Compound & Space group & System & Theory & Result \\
\hline
La$_2$Po$_3$Y & P-3m1, no. 164 & - & DFT-r2SCAN & V/N 35.0 Å3/atom \\
Au$_2$Ga$_6$Pt & Immm, no. 71 & - & DFT-r2SCAN & modulus of rigidity 19.3 GPa; E-modulus 54.1 GPa; Poisson ratio 0.40; density ρ 10.1 g/cm3; bulk modulus −V(∂P/∂V) 90.3 GPa; universal anisotropy index A^U 0.76 \\
In2Ga5As7 & R3m & - & DFT-r2SCAN & lowest q = 0 optical phonon frequency ν$_{opt}$ (minus sign if imaginary) 30.85 1/cm \\
rock-salt CdO & - & +1.6% (001) biaxial strain, out-of-plane dimension fixed & DFT-r2SCAN & lowest q = 0 optical phonon frequency ν$_{opt}$ (minus sign if imaginary) 222.2 1/cm \\
TlNdS2 & R-3m & - & r2SCAN+rVV10 and r2SCAN & position of the strongest infrared absorption band 171 1/cm; I$_{IR}$ of the strongest band 1384 km/mol; IR intensity summed over all modes 2043 km/mol; highest polar LO phonon frequency 279 1/cm \\
AsGaSSi & P3m1, no. 156 & - & r2SCAN+rVV10 and r2SCAN & dimensionless Fröhlich coupling strength for electrons 0.294; polaronic binding energy of a conduction electron 12 meV; e⁻ polaron eff. mass 0.50 m_e; hole Fröhlich parameter α$_h$ 0.329; binding energy of the hole polaron 13 meV; polaronic hole mass 0.46 m_e \\
Ag5Ga3 & P-4m2 & - & DFT-r2SCAN & R at λ = 450 nm 74 %; R at λ = 550 nm 73 %; R at λ = 633 nm 73 %; R at λ = 650 nm 74 % \\
CHoRh$_3$ & Pm-3m, no. 221 & - & DFT-r2SCAN & real relative permittivity (n² − k²) at 633 nm 16; imaginary part of the relative permittivity at 633 nm 21 \\
Al$_4$As$_5$Ga & I-4m2, no. 119 & under uniaxial strain of +1% in the [110] direction & PET-OMAD-S (machine-learned potential) & V/N 22.9 Å3/atom \\
kesterite Cu$_2$SiTe$_4$Zn & - & - & AMSET without the carriers' screening of phonons (r2SCAN's bands fitted to HSE06's, with spin-orbit coupling) & AMSET-calculated electron mobility μ$_e$ at 300 K 477 cm²/(V s); AMSET-calculated power factor (PF) at 300 K, maximised over electron concentration 14.1 μW/(cm K²); AMSET thermopower at n = 10¹⁹ cm⁻³ and T = 300 K -208 μV/K; peak dimensionless figure of merit for electron carriers at 300 K with an assumed phonon thermal conductivity κ$_{ph}$ 0.35; AMSET electron mobility along the second-best axis at 300 K 507 cm²/(V s); inverse electron lifetime due to polar phonons in the impurity-free crystal at 300 K 10.1 per ps \\
AuCu$_2$ & Pnma, no. 62 & - & DFT-r2SCAN & mean interband ε″ (800–2500 nm) 16 \\
La2NiC4 & Ibam & - & DFT-r2SCAN & mean interband ε″ (800–2500 nm) 19 \\
Cs$_2$GeHgSe$_4$ & I-42m, no. 121 & - & AM05 & formation energy from the elements -0.83 eV/atom \\
BaGa$_4$Mg & P6/mmm, no. 191 & - & DFT-r2SCAN & colour parameter L* 83; CIELAB a* 0.00; CIELAB b* -1; C* value in CIELAB color space 1 \\
312 MAX phase C$_2$SnZr$_3$ & - & - & DFT-r2SCAN & average Bader charge of Zr 1.75 e; average Bader charge of Sn -0.99 e; average Bader charge of C -2.13 e \\
Al$_4$PtRhSr$_2$ & Amm2, no. 38 & - & DFT-r2SCAN & free-carrier plasma energy without interband screening 4.18 eV; minimum unscreened plasma energy over polarizations 2.99 eV; energy of the lowest plasmon mode 13.47 eV; −Re(ε)/Im(ε) at a wavelength of 633 nm 0.58; solar absorptance of an opaque sample 41 %; fraction of daylight transmitted by a 10-nm-thick film 47 % \\